Computed values

Calculations on beta-MgMoO₄ with Boltzmann equation in the hybrid HSE06 yield a share of the lattice thermal conductivity that is tunnelling between modes at 300 K by the Boltzmann equation in HSE06 of 20.89 %, a ratio of the best direction's lattice thermal conductivity to the worst's at 300 K by the Boltzmann equation in HSE06 of 1.24, a lattice thermal conductivity in HSE06 at 300 K in the worst direction of 2.12 W/(m K), a mean width of the phonons, as a share of their frequency, at 300 K by the Boltzmann equation in HSE06 of 3.71 % and a mean lattice thermal conductivity at 300 K by the Boltzmann equation in HSE06 of 2.36 W/(m K).

Calculations on rhombohedral B₆O (R3̄m, #166) with Boltzmann equation in the hybrid HSE06 yield a share of the lattice thermal conductivity that is tunnelling between modes at 300 K by the Boltzmann equation in HSE06 of 0.21 %, a ratio of the best direction's lattice thermal conductivity to the worst's at 300 K by the Boltzmann equation in HSE06 of 1.36, a lattice thermal conductivity in its worst direction at 300 K by the Boltzmann equation in HSE06 of 217.86 W/(m K), a mean width of the phonons, as a share of their frequency, at 300 K by the Boltzmann equation in HSE06 of 0.11 %, a mean lattice thermal conductivity at 300 K by the Boltzmann equation in HSE06 of 270.13 W/(m K) and a mean lattice thermal conductivity in HSE06 at 300 K in grains of 20 nm of 19.41 W/(m K).

Calculations on rhombohedral Sr₄PdO₆ (R3̄c, #167) with Boltzmann equation in the hybrid HSE06 yield a share of the lattice thermal conductivity that is tunnelling between modes at 300 K by the Boltzmann equation in HSE06 of 12.29 %, a ratio of the best direction's lattice thermal conductivity to the worst's at 300 K by the Boltzmann equation in HSE06 of 1.25, a lattice thermal conductivity in HSE06 at 300 K in the worst direction of 3.14 W/(m K), a mean width of the phonons, as a share of their frequency, at 300 K by the Boltzmann equation in HSE06 of 2.02 % and a mean lattice thermal conductivity at 300 K by the Boltzmann equation in HSE06 of 3.40 W/(m K).

With Boltzmann equation in the hybrid HSE06, we obtain for orthorhombic CaSc₂O₄ (Pnma, #62) a share of the lattice thermal conductivity that is tunnelling between modes at 300 K by the Boltzmann equation in HSE06 of 10.39 %, a ratio of the lattice thermal conductivity in HSE06 at 300 K in the best direction to that in the worst of 2.37, a lattice thermal conductivity in HSE06 at 300 K in the worst direction of 4.61 W/(m K), a mean width of the phonons, as a share of their frequency, in HSE06 at 300 K of 1.9 % and a mean lattice thermal conductivity at 300 K by the Boltzmann equation in HSE06 of 6.76 W/(m K).

Calculations on CdGa4Sb4S (R3m) with Boltzmann equation in the hybrid HSE06 yield a share of the lattice thermal conductivity that is tunnelling between modes at 300 K by the Boltzmann equation in HSE06 of 0.78 %, a ratio of the best direction's lattice thermal conductivity to the worst's at 300 K by the Boltzmann equation in HSE06 of 1.46, a lattice thermal conductivity in its worst direction at 300 K by the Boltzmann equation in HSE06 of 8.94 W/(m K), a mean width of the phonons, as a share of their frequency, at 300 K by the Boltzmann equation in HSE06 of 0.84 % and a mean lattice thermal conductivity in HSE06 at 300 K of 11.7 W/(m K).

Calculations on NiAs2O6 (P-31m) with Boltzmann equation in the hybrid HSE06 yield a share of the lattice thermal conductivity that is tunnelling between modes at 300 K by the Boltzmann equation in HSE06 of 1.00 % and a mean width of the phonons, as a share of their frequency, in HSE06 at 300 K of 0.9 %.

Calculations on tetragonal MgHgCd₂Se₄ (I4̄2m, #121) with Boltzmann equation in the hybrid HSE06 yield a share of the lattice thermal conductivity that is tunnelling between modes at 300 K by the Boltzmann equation in HSE06 of 3.58 %, a ratio of the best direction's lattice thermal conductivity to the worst's at 300 K by the Boltzmann equation in HSE06 of 1.05, a lattice thermal conductivity in its worst direction at 300 K by the Boltzmann equation in HSE06 of 2.40 W/(m K), a mean width of the phonons, as a share of their frequency, at 300 K by the Boltzmann equation in HSE06 of 2.83 % and a mean lattice thermal conductivity in HSE06 at 300 K of 2.5 W/(m K).

With Boltzmann equation in the hybrid HSE06, we obtain for tetragonal LaVO₄ (I4₁/amd, #141) a share of the lattice thermal conductivity that is tunnelling between modes at 300 K by the Boltzmann equation in HSE06 of 3.73 %, a ratio of the lattice thermal conductivity in HSE06 at 300 K in the best direction to that in the worst of 1.51, a lattice thermal conductivity in HSE06 at 300 K in the worst direction of 6.65 W/(m K), a mean width of the phonons, as a share of their frequency, in HSE06 at 300 K of 1.7 % and a mean lattice thermal conductivity at 300 K by the Boltzmann equation in HSE06 of 7.78 W/(m K).